{"compound": "MnCrRh₂O₆", "space_group": "P1", "system": "start: r²SCAN", "method": "spin-polarised G0W0 from r2SCAN (with PBEsol+U's spin-orbit coupling added)", "CBM spin splitting (G0W0+SOC, r²SCAN starting point) [eV]": 0.00, "E(lowest empty d) − E_CBM (G₀W₀/r²SCAN + SOC) [eV]": 0.00}
{"compound": "LiSrLa3MnO8", "space_group": "Amm2", "method": "spin-polarised G0W0 from r2SCAN (with PBEsol+U's spin-orbit coupling added)", "CBM spin splitting (G0W0+SOC, r²SCAN starting point) [eV]": 0.00, "G0W0 quasiparticle band gap including spin-orbit coupling (r2SCAN starting point) [eV]": 3.90, "E(lowest empty d) − E_CBM (G₀W₀/r²SCAN + SOC) [eV]": 0.00}